{"formula": "tetragonal Hf2MnZn", "sg": "P4/mmm", "xc": "r2SCAN meta-GGA", "calculated band gap with spin-orbit coupling [eV]": 0.00}
{"formula": "Sr2Au2BiP", "sg": "P-6m2", "xc": "HSE06 hybrid DFT", "calculated band gap with spin-orbit coupling [eV]": 0.00}
{"formula": "rhombohedral SrCa2SbO6", "sg": "R-3", "xc": "r2SCAN meta-GGA", "calculated band gap with spin-orbit coupling [eV]": 0.00}
{"formula": "monoclinic Y2Pt2Ge", "sg": "C2/c", "xc": "r2SCAN meta-GGA", "calculated band gap with spin-orbit coupling [eV]": 0.00}
{"formula": "monoclinic KPb4O8", "sg": "Cm", "xc": "r2SCAN meta-GGA", "calculated band gap with spin-orbit coupling [eV]": 0.00}
{"formula": "orthorhombic Ca2Ga2Sn", "sg": "Cmmm", "xc": "r2SCAN meta-GGA", "calculated band gap with spin-orbit coupling [eV]": 0.00}
{"formula": "tetragonal BaFeIrAs2", "sg": "I-4m2", "xc": "r2SCAN meta-GGA", "calculated band gap with spin-orbit coupling [eV]": 0.00}
{"formula": "monoclinic Li2ScNpS4", "sg": "P2/m", "xc": "r2SCAN meta-GGA", "calculated band gap with spin-orbit coupling [eV]": 0.00}
{"formula": "orthorhombic SrMgSn", "sg": "Pnma", "xc": "HSE06 hybrid DFT", "calculated band gap with spin-orbit coupling [eV]": 0.00}
{"formula": "triclinic Sr10Fe5WMo4O30", "sg": "P-1", "xc": "r²SCAN+U", "calculated band gap with spin-orbit coupling [eV]": 0.42}
{"formula": "PtAu5Zn6", "sg": "Immm", "xc": "r2SCAN meta-GGA", "calculated band gap with spin-orbit coupling [eV]": 0.00}
{"formula": "ZnGe0.893Si0.107As2", "sg": "I-42d", "case": "random alloy", "xc": "HSE06 hybrid DFT", "calculated band gap with spin-orbit coupling [eV]": 1.06}
{"formula": "hexagonal Gd2Co2I", "sg": "P-6m2", "xc": "r2SCAN meta-GGA", "calculated band gap with spin-orbit coupling [eV]": 0.00}
{"formula": "monoclinic Hf2Ti9AsO24", "sg": "P2", "xc": "r2SCAN meta-GGA", "calculated band gap with spin-orbit coupling [eV]": 1.32}
{"formula": "tetragonal CuAu5", "sg": "P4/mmm", "xc": "r2SCAN meta-GGA", "calculated band gap with spin-orbit coupling [eV]": 0.00}
{"formula": "TiMnCoPt", "sg": "Pmmm", "xc": "r2SCAN meta-GGA", "calculated band gap with spin-orbit coupling [eV]": 0.00}